First-principles data

| formula | symmetry | case | theory | result | experiment |
|---|---|---|---|---|---|
| cesium cobalt oxide CsCoO2 | P212121, No. 19 | transition: Néel | PBE force theorem | Curie–Weiss temperature from the magnetic force theorem -810 K; width of the magnon spectrum from force-theorem calculations 180 meV; magnon velocity from the magnetic force theorem 56.9 km s⁻¹ | - |
| cubic double perovskite Sr2CrMoO6 | - | transition: Curie | PBE force theorem | Curie–Weiss temperature from the magnetic force theorem 644 K; width of the magnon spectrum from force-theorem calculations 207 meV; spin-wave stiffness constant (magnetic force theorem) 888 meV Å² | - |
| nickel hydride Ni9H | I4/mmm, No. 139 | transition: Curie | PBE force theorem | Curie–Weiss temperature from the magnetic force theorem 365 K; width of the magnon spectrum from force-theorem calculations 437 meV; spin-wave stiffness constant (magnetic force theorem) 659 meV Å² | - |
| MnAu2 intermetallic | I4/mmm, No. 139 | transition: Curie | PBE force theorem | Curie–Weiss temperature from the magnetic force theorem 939 K; width of the magnon spectrum from force-theorem calculations 165 meV; spin-wave stiffness constant (magnetic force theorem) 264 meV Å² | Curie-Weiss temperature = 383 K (polycrystal, magnetic balance) |
| Mn2Fe2Co3Ni | P4/mmm | transition: Curie | PBE force theorem | Curie–Weiss temperature from the magnetic force theorem 1526 K; width of the magnon spectrum from force-theorem calculations 942 meV; spin-wave stiffness constant (magnetic force theorem) 467 meV Å² | - |
| lanthanum manganese cobalt boride LaMn3Co9B6 | R3m, No. 160 | transition: Curie | PBE force theorem | Curie–Weiss temperature from the magnetic force theorem -223 K | - |
| Co2Mn3F10 | C2/m | transition: Curie | PBE force theorem | Curie–Weiss temperature from the magnetic force theorem -276 K | - |
| potassium cobalt oxide K5Co3O8 | I-4, No. 82 | transition: Curie | PBE force theorem | Curie–Weiss temperature from the magnetic force theorem -560 K | - |